[r²SCAN] YZnGa (P6_3mc), at p = 4 GPa: density of electronic states g(E) within roughly 0.2 eV on either side of the Fermi level = 0.131 states/eV per atom
[LDA] NiCuZnAl (F-43m), lattice parameters set to PdCuZnAl values: density of electronic states g(E) within roughly 0.2 eV on either side of the Fermi level = 0.346 states/eV per atom, average Fermi velocity = 9.108 10⁵ m/s, largest single-site spin moment (m_max) = 0.000 Bohr magnetons
[LDA] ZrAuAl2 (P4/mmm), on the lattice of ZrAuGa2: density of electronic states g(E) within roughly 0.2 eV on either side of the Fermi level = 0.390 states/eV per atom, average Fermi velocity = 6.095 10⁵ m/s
[rMS-RPBEl] MgLu3O (Pmmm), lattice parameters set to MgSc3O values: density of electronic states g(E) within roughly 0.2 eV on either side of the Fermi level = 0.670 states/eV per atom
[r²SCAN] Sr2Pt2Sn (Immm): density of electronic states g(E) within roughly 0.2 eV on either side of the Fermi level = 0.504 states/eV per atom, Drude plasma energy ħω_p averaged over directions = 4.104 eV, orientation-averaged ρλ product = 18.70 10⁻¹⁶ Ω m²
[LDA] Ba2SrY (Pmmm): density of electronic states g(E) within roughly 0.2 eV on either side of the Fermi level = 1.069 states/eV per atom, average Fermi velocity = 2.795 10⁵ m/s
[PBEsol] Au3Si (I4/mcm): density of electronic states g(E) within roughly 0.2 eV on either side of the Fermi level = 0.448 states/eV per atom
[PBEsol] Ag5Sn (P-62m), (0001)-plane biaxial strain: -1%: density of electronic states g(E) within roughly 0.2 eV on either side of the Fermi level = 0.301 states/eV per atom, strain energy = 2.125 meV atom⁻¹, mean in-plane normal stress in the tension-positive convention = -2.065 GPa
[PBEsol] HfTiAg3 (P4mm): density of electronic states g(E) within roughly 0.2 eV on either side of the Fermi level = 0.499 states/eV per atom, spin polarization around the Fermi energy = 4.45 %, largest single-site spin moment (m_max) = 0.452 Bohr magnetons
[LDA] FeB-type titanium monosilicide, under +3% shear between [010] and [001]: density of electronic states g(E) within roughly 0.2 eV on either side of the Fermi level = 0.322 states/eV per atom
[SCAN] L12 trinickel silicide: density of electronic states g(E) within roughly 0.2 eV on either side of the Fermi level = 0.532 states/eV per atom, average Fermi velocity = 1.585 10⁵ m/s
[LDA] Pt2Cu3Al5 (P4/mmm), under uniaxial strain of +2.4% in the [110] direction: density of electronic states g(E) within roughly 0.2 eV on either side of the Fermi level = 0.274 states/eV per atom
[PBEsol] Ti3InO (Cmcm): density of electronic states g(E) within roughly 0.2 eV on either side of the Fermi level = 0.606 states/eV per atom
[r²SCAN] TiMo2 (I4/mmm), (110) face, 11.0 Å thick: density of electronic states g(E) within roughly 0.2 eV on either side of the Fermi level = 0.849 states/eV per atom
[LDA] PtCo2CuRuAl5 (Cm), under uniaxial strain of +3% in the [010] direction: density of electronic states g(E) within roughly 0.2 eV on either side of the Fermi level = 0.625 states/eV per atom
[r²SCAN] Ru2CoPt4Cu (P4/mmm), (001)-plane biaxial strain: -1.5%, cell clamped out of plane: density of electronic states g(E) within roughly 0.2 eV on either side of the Fermi level = 0.879 states/eV per atom, spin polarization around the Fermi energy = -20.19 %, largest single-site spin moment (m_max) = 2.240 Bohr magnetons
[PBEsol] CaIrSn (P4/nmm), (001)-plane biaxial strain: +1.5%: density of electronic states g(E) within roughly 0.2 eV on either side of the Fermi level = 0.491 states/eV per atom, strain energy = 5.183 meV atom⁻¹, mean in-plane normal stress in the tension-positive convention = 2.397 GPa
[PBEsol] Nb3As2P (Imm2), (010) face, 10.2 Å thick: density of electronic states g(E) within roughly 0.2 eV on either side of the Fermi level = 0.611 states/eV per atom
[optB86b-vdW] Ta2Cu (I4/mcm): density of electronic states g(E) within roughly 0.2 eV on either side of the Fermi level = 0.734 states/eV per atom
[HSE06] Ti4TaRu (C2/m): density of electronic states g(E) within roughly 0.2 eV on either side of the Fermi level = 0.728 states/eV per atom
[r²SCAN] Zr6Sn2O (P-3m1): density of electronic states g(E) within roughly 0.2 eV on either side of the Fermi level = 0.766 states/eV per atom
[PBEsol] Sc2ZnSb (Amm2), lattice parameters set to Y2ZnSb values: density of electronic states g(E) within roughly 0.2 eV on either side of the Fermi level = 0.876 states/eV per atom, average Fermi velocity = 2.825 10⁵ m/s, Drude plasma energy ħω_p averaged over directions = 2.861 eV, orientation-averaged ρλ product = 18.82 10⁻¹⁶ Ω m²
[r²SCAN] HgTl (Pm-3m), (110) surface, 8.0 Å film: density of electronic states g(E) within roughly 0.2 eV on either side of the Fermi level = 0.522 states/eV per atom
[SOGGA] Ti2Ni3Cu3 (R32), (10-10) face, 9.8 Å thick: density of electronic states g(E) within roughly 0.2 eV on either side of the Fermi level = 0.687 states/eV per atom